DFT results

Mg3HgS3Se in R3m, rhombohedral by r²SCAN => reciprocal of the direction-averaged inverse hole effective mass 0.473 m0